Computed values

With r2SCAN+rVV10, we obtain for Ba5LaTe6 (space group C2/m) a modulus of rigidity of 20.4 GPa, a modulus of elasticity of 51.5 GPa, a negative ratio of transverse to axial strain of 0.26, a volumetric mass density of 5.37 g/cc, a bulk modulus of elasticity of 36.3 GPa and a Ranganathan–Ostoja-Starzewski anisotropy index of 2.0.

Calculations on Sr2CuN2 (space group I4/mmm) with DFT-HSE06 yield a largest unsigned sphere-projected magnetic moment among nitrogen sites of 0.31 μB and a largest unsigned sphere-projected magnetic moment among copper sites of 0.23 μB.

With r2SCAN+U, we obtain for MgMnSnF6 (space group P312, no. 149) an energy above the convex hull of 70 meV per atom, a volumetric mass density of 4.03 g/cc and a spin-orbit-corrected formation energy per atom of -3.000 eV atom⁻¹.

With r2SCAN+rVV10, we obtain for the (010) surface of SnSO4 (space group P-1) (ending in O over O and Sn, from the bulk band edges) a conduction band minimum below the vacuum level of 2.22 eV.